Computed values

DFT (PBEsol) run on CsCl-type CaPd (space group Pm-3m), (110) surface, 7.4 Å film finished: E_surf = 0.85 J m⁻²
PET-OMat-S+D3(BJ) (machine-learned potential) run on RbTaSBr4 (space group C2) finished: K0 = 14 GPa
DFT (r2SCAN) run on Ti4InN3 (space group P63/mmc) finished: volume per atom = 11.9 Å3/atom
r²SCAN+U+rVV10 shifted to the HSE06 gap run on MnAg2KCl8 (space group P-1) finished: n (λ = 589 nm, E at 46° to a) = 3.07, refractive index (589 nm, 39° from c) = 2.24, n (λ = 589 nm, E at 47° to a) = 3.00
DFT (r2SCAN) run on In4La (space group Cmmm) finished: magnetic moment per atom = 0.00 Bohr magnetons per atom
DFT (r2SCAN) run on ordered Mg0.25Cd0.75O (space group P-43m), (210) surface, top layer half a plane of MgCd, then O, from the bulk band edges finished: valence band maximum below the vacuum level = 5.62 eV
DFT (r2SCAN) run on Ni6HfSi4 (space group R-3m), (02-21) surface (remark: on (02−21), with the saddle 0.67 eV below the gas) finished: r2SCAN NH3(g) dissociative chemisorption barrier = 0.00 eV
DFT (r2SCAN) run on In4NiCa (space group Cmcm) finished: plasma energy ħω_p = 5.1 eV, r.m.s. band velocity at the Fermi level = 0.82 ×10⁶ m/s, logarithmic moment ωln of the Eliashberg function = 11 meV, ħω̄_2 = 13 meV, electron-phonon coupling constant λ times mean square phonon energy = 52 meV², λ-weighted median phonon energy = 11 meV
r²SCAN with HSE06 band edges run on Ba2LaAg5S6 (space group C2/m), La vacancy (remark: further charges may be stable) finished: (3-/1+) thermodynamic transition level above the valence band edge = 0.55 eV, (3-/1+) thermodynamic transition level below the conduction band edge = 1.70 eV
r²SCAN+rVV10 run on ordered Mg0.5Cd0.5Po (space group R3m) finished: in-plane electron effective mass m*ab = 0.055 m₀, electron m* (∥ c) = 0.068 m₀
r²SCAN+rVV10 run on GdRbS2 (space group R-3m) finished: Gd–S nearest-neighbor distance = 2.79 Å, Rb–S nearest-neighbor distance = 3.31 Å
r²SCAN+rVV10 with HSE06 band edges run on 3R-MoTe2 (space group R3m), Mo vacancy (remark: further charges may be stable) finished: (3-/2-) thermodynamic transition level above the valence band edge = 1.19 eV, (3-/2-) thermodynamic transition level below the conduction band edge = 0.06 eV
DFT (PBEsol) run on In4Bi (space group C2/m), (001) surface, 16.5 Å film finished: E_vac − EF = 3.98 eV
hybrid DFT (HSE06) run on Al4GaAs3N2 (space group R3m) finished: average DOS within approximately ±0.2 eV of the Fermi level = 0.059 states/eV per atom
HSE06+D3(BJ) run on GaInS3 (space group Cmc2_1), free-standing 2D crystal, 1L finished: conduction band minimum below the vacuum level = 4.29 eV
r²SCAN + spin-orbit coupling run on MnKSb (space group P4/nmm) finished: magnetocrystalline anisotropy constant = 0.80 MJ/m³, E_MCA = 0.43 meV per magnetic atom